Computed values

We ran r2SCAN meta-GGA on C15 ThRu₂ (no spin) and found that its incompressibility is 184 GPa.
When BaPdHfSe3 (space group Cmcm) is calculated with r2SCAN meta-GGA, the hole effective mass along a is 0.26 m_e, the c-axis hole effective mass is 0.88 m_e and the effective mass of holes in the b direction is 49 m_e.
We ran r2SCAN + SOC on electrons in corundum-type In2O3 (space group R-3c) and found that its maximum power factor divided by relaxation time at 300 K is 1.8 ×10¹⁰ W/(m K² s), its maximum power factor divided by relaxation time at 600 K is 4.9 ×10¹⁰ W/(m K² s) and its maximum power factor divided by relaxation time at 900 K is 8.9 ×10¹⁰ W/(m K² s).
When Be4PoTe3 (space group P-43m) is calculated with HSE06+D3, the magnetization M is 0.0 μB/atom.
We ran r2SCAN+rVV10 on orthorhombic Pd₃S(001)/orthorhombic AlGaN₂(100) [wurtzite (11-20)] and found that its minimum interfacial distance is 2.14 Å.
We ran r2SCAN+rVV10 on non-crystalline S₅₈Ge₂₂In₁₄Se₆ (remark: a learned potential made the glass) and found that its Born effective charge averaged over Ge atoms is 2.67 e, its Born effective charge averaged over In atoms is 2.94 e, its Born effective charge averaged over S atoms is -1.61 e and its Born effective charge averaged over Se atoms is -1.35 e.
We ran r2SCAN meta-GGA on the BiScO₄(010) surface (space group C2/c) and found that its E_surf is 1.1 J m⁻².
We ran r2SCAN meta-GGA on Mg₂NiAu (space group P4/mmm) and found that its spectral width of the hyperbolic regime is 0.00 eV and its avg. Im ε_inter for λ from 800 to 2500 nm is 35.
When CsTlTe (space group P3m1) is calculated with r2SCAN meta-GGA, the lattice parameter a is 5.111 Å and the cell length c is 6.150 Å.
We ran GGA-PBEsol on InGa₂NAs₂ (space group Cm) and found that its enthalpy of formation is -0.1 eV per atom.
When non-crystalline SiO₂-TiO₂ (molar ratio 91:9) is calculated with r2SCAN+rVV10 (remark: a learned potential made the glass), the high-frequency relative permittivity (ε_∞) is 2.32 and the ε_static is 4.33.
When BaSrMg₄N₄ (space group P-3m1) is calculated with HSE06 hybrid DFT, the calculated electronic band gap is 2.0 eV.
We ran r2SCAN+rVV10 with HSE06 band edges on an orthorhombic BaTiO₃(010)/tetragonal CuAlSe₂(110) stack and found that its band offset VBM(BaTiO₃) − VBM(CuAlSe₂) is -2.75 eV and its band offset CBM(BaTiO₃) − CBM(CuAlSe₂) is -1.54 eV.
We ran r2SCAN meta-GGA on Sr3O2(SO4) (space group Cmc21) and found that its average partial charge on strontium by Bader partitioning is 1.59 e, its average partial charge on sulfur by Bader partitioning is 4.05 e and its average partial charge on oxygen by Bader partitioning is -1.47 e.
When K2NiF4-type Ca2GeO4 (space group I4/mmm) (+0.75% biaxial strain in the (001) plane) is calculated with r2SCAN meta-GGA, the conduction-band effective mass is 0.43 m_e.
When Ba₂OI₂ (space group Ibam) is calculated with r2SCAN meta-GGA, the calculated density is 4.95 g cm⁻³, the decomposition energy (negative if stable) is -40 meV per atom and the crystal binding energy relative to isolated atoms is 4.37 eV per atom.
When the (100) surface of NdCrO3 (space group Pnma) (against: GaAs) is calculated with r2SCAN+U+rVV10 (remark: 4f levels left out), the surface semi-local DFT ionization potential (IP) is 5.63 eV and the surface electron affinity at the semilocal level is 2.67 eV.
When FeInGaO₄ (space group Imma) is calculated with r2SCAN+U, the VB1–VB2 splitting in the spin channel of the VBM is 0.00 eV.
We ran r2SCAN+rVV10 on La₆IrPt₂Br₃ (space group C2/m) and found that its imaginary part of the dielectric constant due to interband transitions at 0.5 eV is 23, its imaginary part of the dielectric constant due to interband transitions at 0.75 eV is 27, its imaginary part of the dielectric constant due to interband transitions at 1 eV is 14, its imaginary part of the dielectric constant due to interband transitions at 1.25 eV is 9.7, its imaginary part of the dielectric constant due to interband transitions at 1.5 eV is 12 and its imaginary part of the dielectric constant due to interband transitions at 2 eV is 6.0.
We ran r2SCAN meta-GGA on CaPu2Se4 (space group I-42d) and found that its number of electrons in occupied 6d states per Pu atom is 2.1, its number of electrons in occupied 5f states per Pu atom is 5.4, its centre of gravity of the occupied Pu 5f states with respect to the top of the valence band is -0.71 eV, its number of electrons in occupied 4p states per Se atom is 4.6 and its centre of gravity of the occupied Se 4p states with respect to the top of the valence band is -2.64 eV.
When TiNbIrPtB₅ (space group P-3m1) (no spin) is calculated with r2SCAN meta-GGA, the enthalpy of formation is -0.6 eV per atom.
We ran r2SCAN+rVV10 on δ-Ni₂Si(100)/hexagonal Li₃As(10-10), coincidence cell 3 (remark: this method failed a lab check: work of separation) and found that its work of separation is 1.64 J m⁻².
We ran GGA-PBEsol on La4SnSe3 (space group I4/mmm) (+1.6% uniaxial strain along [100]) (remark: without LO-TO splitting) and found that its highest optical phonon frequency at Γ is 180 cm^-1.
When AgSbS2 (space group P4mm) is calculated with r2SCAN meta-GGA (remark: without LO-TO splitting), the highest optical phonon frequency at Γ is 351 cm^-1.
When Nb₃CuN (space group Cmcm) is calculated with r2SCAN meta-GGA, the resistivity × MFP, worst axis is 18.3 ×10⁻¹⁶ Ω m².
When amorphous In41Sn40Ga19 oxide is calculated with r2SCAN+rVV10 (remark: a learned potential made the glass; this method failed its lab check; its conductivities tend to be low), the Allen–Feldman thermal conductivity κ_AF at T = 100 K is 0.435 W/m-K, the Allen–Feldman thermal conductivity κ_AF at T = 150 K is 0.577 W/m-K, the Allen–Feldman thermal conductivity κ_AF at T = 200 K is 0.675 W/m-K, the Allen–Feldman thermal conductivity κ_AF at T = 250 K is 0.744 W/m-K, the Allen–Feldman thermal conductivity κ_AF at T = 400 K is 0.850 W/m-K and the Allen–Feldman thermal conductivity κ_AF at T = 500 K is 0.882 W/m-K.
When Au₃SnSb₂ (space group Fmmm) is calculated with r2SCAN meta-GGA, the lattice parameter a is 5.677 Å, the lattice constant b is 5.683 Å, the cell length c is 17.28 Å, the calculated density is 11.36 g cm⁻³, the average nearest-neighbor distance ⟨d_NN⟩ is 2.799 Å and the average distance between Sb and its 6 nearest neighbours is 2.850 Å.
When Ag₃Al₄ (space group Imm2) is calculated with r2SCAN meta-GGA, the real part of the dielectric function at 633 nm is -19 and the Im(ε) at 633 nm is 24.
We ran r2SCAN shifted to the HSE06 gap on BeP2 (space group P41212) and found that its refractive index for 589 nm light polarised normal to the c axis is 3.12 and its index of refraction for c-polarized light (589 nm) is 3.03.
When V_{Si} in Cu₂MgSiSeS₃ (space group Cm) is calculated with r2SCAN with HSE06 band edges (remark: further charges may be stable), the ZPL energy for hole capture by the -2 charge state is 1.55 eV, the structural relaxation energy after a defect of charge -2 captures a hole is 0.11 eV, the free-to-bound emission peak (radiative hole capture, initial q = -2) is 1.45 eV and the full width at half maximum of the emission band at 300 K for hole capture at charge -2 is 0.17 eV.
We ran r2SCAN+rVV10 on non-crystalline HfO₂–La₂O₃–ZrO₂ (56 mol% HfO₂, 19 mol% La₂O₃, 25 mol% ZrO₂) (remark: a learned potential made the glass) and found that its mass density (ρ) is 7.499 g cm⁻³, its Young modulus is 119.159 GPa, its average coordination number of the cations is 6.583, its mean bond distance is 2.250 Å and its ΔE_f is -3.745 eV per atom.
When BaHTe (space group R3m) is calculated with r2SCAN+rVV10, the conduction-band effective mass is 0.57 m_e.